formula, space group, experiment, theory, calculated electronic band gap [eV]
Zn4B6O13, "I-43m, #217", band gap 5.8 eV, DD-RSH-CAM with spin-orbit coupling, 7.63
α-BeH2, Ibam, -, LDA, 4.70